Computed values

ZnNiP4O12 [C2/c], calculated at 600 K
functional: r2SCAN+U
volumetric heat capacity at constant volume: 3.01 MJ/(m³ K)

Ca6Co(CN2)2N3 [P2_12_12], calculated at 300 K
functional: r2SCAN
volumetric heat capacity at constant volume: 2.16 MJ/(m³ K)